First-principles data

Crystal	Space group	Theory	r2SCAN electron-phonon resistivity at 300 K in the lowest-resistivity direction [uOhm cm]	Ratio of the largest to the smallest principal resistivity calculated with r2SCAN	Ziman resistivity ρ_e-ph at T = 77 K (r²SCAN) [uOhm cm]	Phonon-limited temperature coefficient of resistivity α (r2SCAN, 300 K) [% per K]	Drude relaxation time at 300 K (r2SCAN) [fs]	Plasma energy ħω_p (r2SCAN) [eV]
V6IrSi	Pm-3	r2SCAN	91.32	1.00	9.09	0.390	5.2	3.20